Calculated properties

CuMg2GaS4 [Pmn21] by r²SCAN+rVV10 -> total magnetic moment 0.00 μB per formula unit
KTaSb2O6 [P-3m1, no. 164] by r2SCAN -> total magnetic moment 0.00 μB per formula unit
GaAsO3 [R3m] by r²SCAN+D4 -> total magnetic moment 0.00 μB per formula unit
FeIr2 [C2/m] by PBEsol (remark: not the ground state) -> total magnetic moment 1.94 μB per formula unit
BiAl(BO3)2 [C2, no. 5] by HSEsol -> total magnetic moment 0.00 μB per formula unit
LiCo2AlO4 [C2/m] by PBEsol (remark: another spin order may be lower) -> total magnetic moment 6.0 μB per formula unit
Cs3Ca2Cl7 [I4/mmm, no. 139] by r2SCAN -> total magnetic moment 0.00 μB per formula unit
RbHf2B6 [Pbcm, no. 57] by r2SCAN -> total magnetic moment 0.00 μB per formula unit